Calculated properties

| Formula | Symmetry | Theory | E_hull [meV atom⁻¹] | Cohesion energy [eV per atom] | Total DOS at the Fermi energy [per eV per atom] | Band-structure Sommerfeld coefficient γ_band [mJ/(mol K²)] | Density [g/cm³] |
|---|---|---|---|---|---|---|---|
| ZnCo₂V | P4/mmm, no. 123 | DFT (r2SCAN) | 42 | 4.01 | 0.61 | 5.72 | 8.24 |